Simulation summary

SevenNet-l3i5 (machine-learned potential) run on Al2BN3 (P63mc, #186) finished: conventional cell volume (Z = 2) = 109.8 Å³
r2SCAN run on CaGa2O4 (Cmcm) finished: conventional cell volume (Z = 4) = 290.6 Å³
PET-OMat-S (machine-learned potential) run on silicon dioxide (C2, #5) finished: conventional cell volume (24 atoms) = 420.2 Å³
PBE run on Mg10ZnCdO12 (P-1, #2) finished: conventional cell volume (Z = 1) = 240.3 Å³
r2SCAN run on Ni3Bi2S2 (C2/c, #15) finished: conventional cell volume (28 atoms) = 504.6 Å³
r2SCAN run on GdCuZn2 (Cmcm, #63) finished: conventional cell volume = 279.7 Å³, number of atoms in the cell = 16
PET-OMat-S (machine-learned potential) run on WMn (Cmm2, #35) finished: conventional cell volume (Z = 6) = 166.6 Å³, volume per atom = 13.88 Å³
PBE+U run on Rb2Sb2Fe2O7 (P-3m1) finished: conventional cell volume (Z = 1) = 268.8 Å³